First-principles data

Boltzmann transport at a constant relaxation time (r2SCAN's bands fitted to HSE06's, with spin-orbit coupling) gives PdS2 in C2/c (temperature: 600, bands: hse06, doping: 19) a S (p = 10¹⁹ cm⁻³, T = 600 K, constant τ) of 524 μV/K, a transport effective mass at a hole density of 10¹⁹ cm⁻³ and 600 K of 0.73 m_0, a p-type complexity factor N_v*K* at 600 K and p = 10¹⁹ cm⁻³ of 8.1, a p-type PF_max (600 K, τ = 10 fs) of 85.2 μW/(cm K²), a (S²σ)_max for hole doping along the highest-PF axis (CRTA, τ = 10 fs, T = 600 K) of 120.0 μW/(cm K²) and a thermoelectric power factor (PF) anisotropy ratio, best/worst axis, with hole doping optimised for the best axis (T = 600 K) of 3.2.

r2SCAN meta-GGA gives RhPdCuSn in F-43m a DOS at E_F of 0.58 per eV per atom.